Compound	Space group	Method	Computed band-gap energy [eV]
trigonal RbAlBiH	P3m1, no. 156	DFT-LDA	0.5